Calculated properties

Task: estimate the r2SCAN+rVV10 result for La3SnSb in Cmmm.
Answer: unit cell volume 662.8 Å³ and number of formula units Z 4

Q: What does GGA-PBEsol give for ErCu4In in F-43m?
A: The unit cell volume is 360.3 Å³ and the number of formula units Z is 4.

Task: estimate the GGA-PBE result for TiTa2Ru3 in P4/mmm.
Answer: unit cell volume 92.72 Å³, number of atoms in the cell 6 and volume per atom 15.45 Å³

Q: What does PET-MAD-S 1.6 (machine-learned potential) give for BaIn4Si3 in P4/mmm (remark: doubtful: it relaxed to a cell whose proportions differ from the given one's by over 8%)?
A: The unit cell volume is 204.6 Å³ and the number of atoms in the cell is 8.